First-principles data

Task: estimate the DFT (r2SCAN) result for Al₉Ni₃Sc₂ (space group C2/c).
Answer: elastic constant (C44) 85.1 GPa, elastic constant (C55) 84.0 GPa, elastic constant (C66) 89.4 GPa, elastic constant (C15) 6.5 GPa, elastic constant (C25) -4.7 GPa and elastic constant (C35) 5.1 GPa

Q: What does r²SCAN+rVV10 give for C₇H₄OCl₂ (space group P2₁)?
A: The elastic constant (C44) is 8.9 GPa, the elastic constant (C55) is 6.5 GPa, the elastic constant (C66) is 2.9 GPa, the elastic constant (C15) is 0.3 GPa, the elastic constant (C25) is -6.5 GPa and the elastic constant (C35) is -1.5 GPa.

Q: What does r²SCAN+rVV10 give for Ag₂As₂BaCa (space group P3̄m1)?
A: The elastic constant (C11) is 135 GPa, the elastic constant (C12) is 47.7 GPa, the elastic constant (C13) is 30.5 GPa, the elastic constant (C33) is 71.0 GPa, the elastic constant (C44) is 32.5 GPa and the elastic constant (C14) is 10.9 GPa.

Task: estimate the DFT (r2SCAN) result for Li₈NbO₆ (space group P1̄).
Answer: elastic constant (C45) 1.9 GPa, elastic constant (C46) -17.6 GPa and elastic constant (C56) -0.5 GPa

Task: estimate the DFT (r2SCAN) result for Al₃Pt₄Sc₂ (space group Cmce) (remark: elastically unstable).
Answer: elastic constant (C11) 287 GPa, elastic constant (C12) 82.6 GPa, elastic constant (C13) 129 GPa, elastic constant (C22) 224 GPa, elastic constant (C23) 150 GPa and elastic constant (C33) 221 GPa

Task: estimate the DFT (r2SCAN) result for Ti6MnGa2 (space group P-62m).
Answer: elastic constant (C11) 170 GPa, elastic constant (C12) 65.7 GPa, elastic constant (C13) 65.3 GPa, elastic constant (C33) 154 GPa and elastic constant (C44) 70.0 GPa

Task: estimate the DFT (r2SCAN) result for Al₆Fe₆Ti (space group Immm).
Answer: elastic constant (C44) 57.7 GPa, elastic constant (C55) 117 GPa and elastic constant (C66) 64.6 GPa

Task: estimate the DFT (r2SCAN) result for CoGa₂Ir (space group Fm3̄m).
Answer: elastic constant (C11) 256 GPa, elastic constant (C12) 172 GPa and elastic constant (C44) 91.6 GPa

Task: estimate the DFT (r2SCAN) result for P₄RuSi₄ (space group P1).
Answer: elastic constant (C45) 12.1 GPa, elastic constant (C46) -15.4 GPa and elastic constant (C56) -3.5 GPa

Task: estimate the DFT (r2SCAN) result for Rh₂Se₄Zn (space group Fd3̄m).
Answer: elastic constant (C11) 139 GPa, elastic constant (C12) 73.0 GPa and elastic constant (C44) 44.0 GPa

Q: What does DFT (r2SCAN) give for MoSi₃V₁₂ (space group Pmmm)?
A: The elastic constant (C44) is 94.3 GPa, the elastic constant (C55) is 81.2 GPa and the elastic constant (C66) is 85.2 GPa.

Task: estimate the DFT (r2SCAN) result for B₂Ru₃Sm (space group P6/mmm).
Answer: elastic constant (C11) 379 GPa, elastic constant (C12) 182 GPa, elastic constant (C13) 145 GPa, elastic constant (C33) 398 GPa and elastic constant (C44) 114 GPa

Q: What does r²SCAN+U give for CrMg₂O₆W (space group P1)?
A: The elastic constant (C45) is 4.2 GPa, the elastic constant (C46) is -6.3 GPa and the elastic constant (C56) is -8.0 GPa.

Q: What does DFT (r2SCAN) give for Sr2CuO2Br (space group R-3m)?
A: The elastic constant (C11) is 86.3 GPa, the elastic constant (C12) is 42.7 GPa, the elastic constant (C13) is 33.5 GPa, the elastic constant (C33) is 86.2 GPa, the elastic constant (C44) is 17.3 GPa and the elastic constant (C14) is 5.1 GPa.

Task: estimate the DFT (r2SCAN) result for Ag₃AuLa₄ (space group Pm).
Answer: elastic constant (C46) 0.9 GPa

Q: What does DFT (r2SCAN) give for Ho(CH₃ON)₂(HCO₂)₃ (space group C2)?
A: The elastic constant (C44) is 13.5 GPa, the elastic constant (C55) is 11.8 GPa, the elastic constant (C66) is 24.2 GPa, the elastic constant (C15) is 1.0 GPa, the elastic constant (C25) is -0.8 GPa and the elastic constant (C35) is -2.2 GPa.

Q: What does DFT (r2SCAN) give for Co₃Ir₃W₂ (space group Pm)?
A: The elastic constant (C46) is -3.6 GPa.

Task: estimate the DFT (r2SCAN) result for VInSn4 (space group P4/mcc).
Answer: elastic constant (C13) 31.5 GPa, elastic constant (C33) 104 GPa, elastic constant (C44) 17.8 GPa and elastic constant (C66) 18.4 GPa

Q: What does DFT (r2SCAN) give for Ni3Si4 (space group C2/m)?
A: The elastic constant (C11) is 324 GPa, the elastic constant (C12) is 115 GPa, the elastic constant (C13) is 107 GPa, the elastic constant (C22) is 273 GPa, the elastic constant (C23) is 124 GPa and the elastic constant (C33) is 285 GPa.

Q: What does DFT (r2SCAN) give for BNiRh (space group C2/m)?
A: The elastic constant (C46) is 4.6 GPa.

Task: estimate the DFT (r2SCAN) result for GaSi₃V₁₂ (space group Pmmm).
Answer: elastic constant (C44) 68.2 GPa, elastic constant (C55) 70.4 GPa and elastic constant (C66) 71.0 GPa

Q: What does r²SCAN+U give for AlO₄W (space group P2₁/c)?
A: The elastic constant (C11) is 390 GPa, the elastic constant (C12) is 179 GPa, the elastic constant (C13) is 147 GPa, the elastic constant (C22) is 335 GPa, the elastic constant (C23) is 183 GPa and the elastic constant (C33) is 471 GPa.

Task: estimate the r²SCAN+rVV10 result for La₆SSb₂Te₃ (space group C2/m).
Answer: elastic constant (C46) -11.5 GPa

Q: What does r²SCAN+rVV10 give for indium(III) sulfide (In₂S₃) (space group Cc)?
A: The elastic constant (C11) is 51.6 GPa, the elastic constant (C12) is 19.9 GPa, the elastic constant (C13) is 16.6 GPa, the elastic constant (C22) is 48.2 GPa, the elastic constant (C23) is 10.5 GPa and the elastic constant (C33) is 71.3 GPa.

Task: estimate the DFT (r2SCAN) result for GeInIr (space group P4/nmm).
Answer: elastic constant (C11) 179 GPa, elastic constant (C12) 116 GPa, elastic constant (C13) 118 GPa, elastic constant (C33) 168 GPa, elastic constant (C44) 22.5 GPa and elastic constant (C66) 21.0 GPa

Q: What does DFT (r2SCAN) give for La₂Pd₄SiSn₃ (space group P4̄m2)?
A: The elastic constant (C11) is 151 GPa, the elastic constant (C12) is 62.9 GPa, the elastic constant (C13) is 95.5 GPa, the elastic constant (C33) is 139 GPa and the elastic constant (C66) is 22.9 GPa.

Task: estimate the r²SCAN+rVV10 result for P2O3 (space group P21).
Answer: elastic constant (C44) 15.1 GPa, elastic constant (C55) 12.6 GPa, elastic constant (C66) 39.5 GPa, elastic constant (C15) -1.9 GPa, elastic constant (C25) 5.2 GPa and elastic constant (C35) -1.6 GPa

Q: What does DFT (r2SCAN) give for Ag₂AlF₅ (space group Immm)?
A: The elastic constant (C11) is 181 GPa, the elastic constant (C12) is 87.8 GPa, the elastic constant (C13) is 37.6 GPa, the elastic constant (C22) is 122 GPa, the elastic constant (C23) is 38.0 GPa and the elastic constant (C33) is 93.8 GPa.

Task: estimate the DFT (r2SCAN) result for SrLaGa (space group Pnma).
Answer: elastic constant (C11) 30.9 GPa, elastic constant (C12) 18.5 GPa, elastic constant (C13) 27.0 GPa, elastic constant (C22) 59.0 GPa, elastic constant (C23) 33.3 GPa and elastic constant (C33) 54.1 GPa

Task: estimate the r²SCAN+rVV10 result for C26H14Cl2N2O4 (space group P-1).
Answer: elastic constant (C44) 16.1 GPa, elastic constant (C55) 5.8 GPa, elastic constant (C66) 5.0 GPa, elastic constant (C14) -0.8 GPa, elastic constant (C15) -1.3 GPa and elastic constant (C16) 1.6 GPa

Task: estimate the DFT (r2SCAN) result for η-uranium(VI) oxide.
Answer: elastic constant (C11) 163 GPa, elastic constant (C12) 74.4 GPa, elastic constant (C13) 55.8 GPa, elastic constant (C22) 138 GPa, elastic constant (C23) 51.1 GPa and elastic constant (C33) 134 GPa

Task: estimate the DFT (r2SCAN) result for rubidium fluorosulfite (RbSO₂F) (space group P2₁/m).
Answer: elastic constant (C46) 1.2 GPa